Compound, Symmetry, Case, Functional, Remark, Result, experimental value
tetragonal Y₂NBi, P4/nmm, +1% biaxial strain parallel to (110), DFT (PBEsol), -, lowest optical phonon at the zone centre (negative if imaginary) 48.21 cm⁻¹, -
monoclinic InTe₂, C2/m, -, r2SCAN+rVV10, -, states at Fermi level with spin-orbit coupling 0.06 per eV per atom, -
monoclinic ZnV₃O₈, Cm, -, hybrid DFT (HSE06), -, electronic permittivity 6.05; refractive index 2.46; birefringence 0.280; reflectance below the gap 0.178; electronic polarisability 20.6 Å³ per formula unit, -
tetragonal BaSrZr₂O₆, P4/mmm, -, hybrid DFT (HSE06), -, calculated least direct gap 5.13 eV; density 5.79 g/cm³; energy above competing phases 23 meV/atom, -
zinc-blende ZnSe, F-43m, -, r2SCAN0, "of the electrons alone, at long wavelengths", refractive index 2.39; birefringence 0.000, refractive index = 2.4 (at 2500 nm)
monoclinic Rb₃ScO₃, C2/m, -, DFT (r2SCAN), -, energy above hull 5 meV/atom; cohesive energy 4.30 eV/atom; density 3.80 g/cm³, -
bcc V(110)/D03 Fe₃Al(110) interface, -, -, r2SCAN+rVV10, -, work of separation 5.68 J/m²; shortest distance across 2.45 Å; contact potential 0.360 eV, -
cubic Hf₈Pd₉Sn₇, F4̄3m, -, DFT (r2SCAN), -, calculated band gap 0.00 eV, -
cubic VMnSb, F4̄3m, -, DFT (r2SCAN), -, volume 18.9 Å³ per atom, -
rhombohedral Na₄In₃AlSe₈, R3̄m, -, DFT (r2SCAN), -, energy above hull 26 meV/atom; cohesive energy 3.25 eV/atom; density 4.87 g/cm³, -
monoclinic Na₃Cu(CO₃)(PO₄), P2₁/m, -, r2SCAN+U, -, nearest neighbours (C–O) 1.27 Å; nearest neighbours (P–O) 1.52 Å; nearest neighbours (Cu–O) 1.94 Å; nearest neighbours (Na–O) 2.24 Å, -
monoclinic YGeSbTe₄, P2₁/m, -, "AMSET without the carriers' screening of phonons (r2SCAN's bands fitted to HSE06's, with spin-orbit coupling)", -, mobility of holes at 900 K by AMSET 7 cm²/(V s); Seebeck coefficient with 10¹⁹ holes per cm³ at 900 K by AMSET 405 μV/K; mobility of holes at 900 K by AMSET along the second-best axis 9 cm²/(V s); rate at which polar phonons scatter holes in the pure crystal at 900 K 234.2 per ps; share of polar phonons in the pure crystal's scattering of holes at 900 K 81 %; conductivity with 10¹⁹ holes per cm³ at 900 K by AMSET 11 S/cm, -
triclinic KNp(SO₄)₂, P1̄, -, r2SCAN+U, -, nearest neighbours (S–O) 1.47 Å; nearest neighbours (Np–O) 2.46 Å; nearest neighbours (K–O) 2.67 Å, -
BaMg2Sn4, Immm, -, DFT (r2SCAN), -, mean Bader basin volume (Ba) 30.2 Å³; mean Bader basin volume (Mg) 8.4 Å³; mean Bader basin volume (Sn) 40.9 Å³, -
trigonal TiTaNb, P3m1, -, PET-OMat-S (machine-learned potential), -, volume 17.9 Å³ per atom, -
CeSiO4, I41/amd, -, r2SCAN + spin-orbit coupling, -, undoped conductivity over relaxation time (900 K) 0.0010 ×10¹⁸ per Ω m s, -
cubic YPt₃(111)/rhombohedral Bi₂Te₃(0001) interface, -, -, r2SCAN+rVV10, -, shortest distance across 2.53 Å; interface dipole -0.291 eV, -
monoclinic Sr₃Ag₄Au₂, C2/m, -, DFT (r2SCAN), -, unscreened plasma energy of free electrons 4.72 eV; least unscreened plasma energy over polarisations 3.74 eV; lowest plasmon 7.02 eV; plasmonic quality −ε1/ε2 at 633 nm 0.44; sunlight absorbed by an opaque piece 39 %; daylight through a 10 nm film 37 %, -
monoclinic SrSeO₃ (strontium selenite), P2₁/m, -, diffusion Monte Carlo on cohesion (with LDA's fixed nodes), -, cohesive energy by diffusion Monte Carlo 4.54 eV per atom, -
BiMnFeCmO6, P21, -, r2SCAN+U, -, energy above hull 69 meV/atom; density 9.34 g/cm³; net moment 0.00 μB per formula unit; formation energy with spin-orbit coupling -2.093 eV/atom, -
hexagonal Nb₂PtGa₃, P6₃/mmc, "(0001) facet, half a plane of Ga termination above Nb", DFT (r2SCAN), -, tensile surface stress averaged over directions 2.8 N/m, -
Heusler ScPt₂Sn, -, -, DFT (r2SCAN), -, states at the Fermi level per eV per atom of its element (Sc 3d) 0.52; states at the Fermi level per eV per atom of its element (Pt 5d) 0.31; states at the Fermi level per eV per atom of its element (Sn 5s) 0.067; states at the Fermi level per eV per atom of its element (Sn 5p) 0.37, -
monoclinic CaInF₅, C2/c, "Ca_In defect, in the growth limit that most favours this defect", r2SCAN with HSE06 band edges, further charges may be stable, formation energy with Fermi level in mid gap 0.61 eV, -
monoclinic La₄CoO₈, C2/c, -, r2SCAN+U, -, bulk modulus 114 GPa, -
cubic BaF₂(110)/tetragonal AgAlS₂(101) heterointerface, -, -, r2SCAN+rVV10 with HSE06 band edges, -, valence offset (film less substrate) -3.29 eV; conduction offset (film less substrate) 2.36 eV, -
trigonal Rh₃P₃I₅Cl, P31m, -, MACE-MPA-0+D3(BJ) (machine-learned potential), -, bulk modulus 40 GPa, -
Hf3GeCN, P-3m1, -, hybrid DFT (HSE06), -, formation energy -1.15 eV per atom, -
HfNiCuAl, P-3m1, -, DFT (r2SCAN), -, "electrons per atom (filled shells, Al 3p) 2.6; band centre from the Fermi level (filled shells, Al 3p) -3.16 eV", -
orthorhombic Rb₂VCl₆, Immm, -, r2SCAN+U+rVV10, -, hole mass (along c) 2.9 m_e; hole mass (along a) 3.6 m_e; hole mass (along b) 5.3 m_e, -
tetragonal FeSb₂ (iron diantimonide), I4/mcm, -, DFT (r2SCAN), -, mean Bader charge (Fe) 0.29 e; mean Bader charge (Sb) -0.14 e, -
ErH2 on Si(001), -, -, DFT (r2SCAN), -, interface energy 0.41 J/m², -
tetragonal Zr₃Pd₂Al, P4/mmm, -, DFT (r2SCAN), -, width of hyperbolic range 0.00 eV; mean interband ε2 from 800 to 2500 nm 43, -